compound  space group  functional  heat capacity at constant pressure at 300 K by PBEsol [J/(mol K)]
orthorhombic YbAg$_4$  Pnma  PBEsol, quasi-harmonic to first order, at constant pressure, with the electrons' part, if any  130.5
orthorhombic LaPdGe  Imm2  PBEsol, quasi-harmonic to first order, at constant pressure, with the electrons' part, if any  76.2
monoclinic TlAgCdSe$_2$  P2/m  PBEsol, quasi-harmonic to first order, at constant pressure, with the electrons' part, if any  127.5
orthorhombic Zr$_3$B$_4$  Immm  PBEsol, quasi-harmonic to first order, at constant pressure, with the electrons' part, if any  129.5
Ga5Si11As4  R3m  PBEsol, quasi-harmonic to first order, at constant pressure, with the electrons' part, if any  436
BaB2C6  Fmm2  PBEsol, quasi-harmonic to first order, at constant pressure, with the electrons' part, if any  103.5
tetragonal YNiN  P4$_2$/mmc  PBEsol, quasi-harmonic to first order, at constant pressure, with the electrons' part, if any  65.4
tetragonal RbSrBi  P4/nmm  PBEsol, quasi-harmonic to first order, at constant pressure, with the electrons' part, if any  75.9
cubic NaBa$_2$IO$_6$  Fm-3m  PBEsol, quasi-harmonic to first order, at constant pressure, with the electrons' part, if any  210
chalcopyrite MgSnP$_2$  -  PBEsol, quasi-harmonic to first order, at constant pressure, with the electrons' part, if any  89.2
cubic Cs$_2$KRhF$_6$  Fm-3m  PBEsol, quasi-harmonic to first order, at constant pressure  232
LuAlB4  Cmmm  PBEsol, quasi-harmonic to first order, at constant pressure, with the electrons' part, if any  97.8
rhombohedral Co$_3$OsSb$_{12}$  R-3  PBEsol, quasi-harmonic to first order, at constant pressure, with the electrons' part, if any  389
orthorhombic CrP$_2$  Cmc2$_1$  PBEsol, quasi-harmonic to first order, at constant pressure, with the electrons' part, if any  61.5
hexagonal Zr$_3$O  P6$_3$22  PBEsol, quasi-harmonic to first order, at constant pressure  91.6
orthorhombic HoZn$_3$  Pnma  PBEsol, quasi-harmonic to first order, at constant pressure, with the electrons' part, if any  100.0